rVV10 gives V3Se2Te4 (P-6m2) a volume of the unit cell of 228.3 Å³, a number of formula units Z of 1 and a volume per atom of 25.36 Å³. SevenNet-0 (machine-learned potential) predicts that Ca2Hf7O16 (R-3) has a cell volume (hexagonal axes, Z = 3) of 927.7 Å³ and a volume per atom of 12.37 Å³. r2SCAN meta-GGA predicts that LaSc2Zr (P4/mmm) has a unit-cell volume (Z = 1) of 108.9 Å³. HSE06 hybrid DFT predicts that CaGe2O5 (P-1) has a unit cell volume of 182.9 Å³ and a number of atoms in the cell of 16. DFT (PBEsol) predicts that Ta4CrRh (P2/m) has a volume of the conventional unit cell (6 atoms) of 95.68 Å³. DFT (PBEsol) predicts that ThFeH3 (Cmcm) has a volume of the conventional unit cell (Z = 4) of 200.2 Å³. PET-MAD-S 1.6 (machine-learned potential) predicts that Mg2Ag4SnGeSe8 (C2) has a unit cell volume of 851.0 Å³, a number of formula units Z of 2 and a volume per atom of 26.59 Å³. MACE-MPA-0 (machine-learned potential) gives Ti3V3MoCo (Fmm2) a unit cell volume (64 atoms) of 912.8 Å³.